DFT results

GdNi (Cmcm) by r²SCAN → plasma frequency 4.22 eV, rms Fermi velocity 4.52 ×10⁵ m/s, resistivity times mean free path 13.3 ×10⁻¹⁶ Ω m², lowest plasma frequency 3.34 eV, highest plasma frequency 4.85 eV, resistivity times mean free path along best axis 10.5 ×10⁻¹⁶ Ω m²
γ''-NbNi3 by r²SCAN → plasma frequency 4.25 eV, rms Fermi velocity 4.67 ×10⁵ m/s, resistivity times mean free path 13.4 ×10⁻¹⁶ Ω m², lowest plasma frequency 3.55 eV, highest plasma frequency 4.57 eV, resistivity times mean free path along best axis 11.9 ×10⁻¹⁶ Ω m²
CrPd14Ge (P4/mmm) by r²SCAN → plasma frequency 3.89 eV, rms Fermi velocity 2.64 ×10⁵ m/s, resistivity times mean free path 9.85 ×10⁻¹⁶ Ω m², lowest plasma frequency 3.54 eV, highest plasma frequency 4.05 eV, resistivity times mean free path along best axis 9.31 ×10⁻¹⁶ Ω m²
La2Pd6GaB (Pmmn) by r²SCAN → plasma frequency 2.73 eV, rms Fermi velocity 3.51 ×10⁵ m/s, resistivity times mean free path 25.3 ×10⁻¹⁶ Ω m², lowest plasma frequency 2.60 eV, highest plasma frequency 2.91 eV, resistivity times mean free path along best axis 23.2 ×10⁻¹⁶ Ω m²
YCu3Zn (I4mm) by r²SCAN → plasma frequency 5.91 eV, rms Fermi velocity 6.55 ×10⁵ m/s, resistivity times mean free path 9.73 ×10⁻¹⁶ Ω m², lowest plasma frequency 5.41 eV, highest plasma frequency 6.14 eV, resistivity times mean free path along best axis 8.93 ×10⁻¹⁶ Ω m²
SrMg3Ir (Pm-3m) by r²SCAN → plasma frequency 4.75 eV, rms Fermi velocity 6.88 ×10⁵ m/s, resistivity times mean free path 16.5 ×10⁻¹⁶ Ω m²
La2PdSi (Amm2) by r²SCAN → plasma frequency 1.70 eV, rms Fermi velocity 2.36 ×10⁵ m/s, resistivity times mean free path 45.1 ×10⁻¹⁶ Ω m², lowest plasma frequency 1.22 eV, highest plasma frequency 2.13 eV, resistivity times mean free path along best axis 32.3 ×10⁻¹⁶ Ω m²
ScMnPt2 (I4/mmm) by r²SCAN → plasma frequency 5.16 eV, rms Fermi velocity 7.33 ×10⁵ m/s, resistivity times mean free path 14.4 ×10⁻¹⁶ Ω m², lowest plasma frequency 3.71 eV, highest plasma frequency 7.23 eV, resistivity times mean free path along best axis 7.03 ×10⁻¹⁶ Ω m²
La2CoSi2 (C2/m) by r²SCAN → plasma frequency 1.60 eV, rms Fermi velocity 2.09 ×10⁵ m/s, resistivity times mean free path 43.8 ×10⁻¹⁶ Ω m², lowest plasma frequency 1.54 eV, highest plasma frequency 1.64 eV, resistivity times mean free path along best axis 42.0 ×10⁻¹⁶ Ω m²
Zr2Mn3Ru (P63/mmc) by r²SCAN → plasma frequency 1.78 eV, rms Fermi velocity 1.47 ×10⁵ m/s, resistivity times mean free path 24.5 ×10⁻¹⁶ Ω m², lowest plasma frequency 1.76 eV, highest plasma frequency 1.79 eV, resistivity times mean free path along best axis 24.4 ×10⁻¹⁶ Ω m²
ScIrB4 (Pbam) by r²SCAN → plasma frequency 3.38 eV, rms Fermi velocity 4.31 ×10⁵ m/s, resistivity times mean free path 20.0 ×10⁻¹⁶ Ω m², lowest plasma frequency 2.89 eV, highest plasma frequency 3.62 eV, resistivity times mean free path along best axis 18.0 ×10⁻¹⁶ Ω m²
La2MgFe2 (Cmmm) by r²SCAN → plasma frequency 3.31 eV, rms Fermi velocity 4.19 ×10⁵ m/s, resistivity times mean free path 20.2 ×10⁻¹⁶ Ω m², lowest plasma frequency 2.73 eV, highest plasma frequency 3.80 eV, resistivity times mean free path along best axis 15.9 ×10⁻¹⁶ Ω m²